According to r²SCAN, Li3CeBi2Se6 (space group C2/m) has a volume of 24.8 A^3/atom.
According to a dielectric-dependent hybrid + SOC, the K0.5Na0.5TaO3/LaAl0.75Sc0.25O3 heterojunction, strained to SrTiO3 (001) has a barrier height for holes going from the first layer to the second layer of -0.194 eV, a calculated energy gap of the first layer of 4.009 eV and a calculated energy gap of the second layer of 6.115 eV.